HSE06 with spin-orbit coupling predicts that BiTlO3 (space group No. 29) has a proportion of Rashba-type spin texture at the CB edge calculated with HSE06 of 0.00 %, a valley splitting at the valence band maximum (HSE06) of 0.000 meV and a difference between the minimum direct gap and the fundamental gap (HSE06+SOC) of 0.00 eV.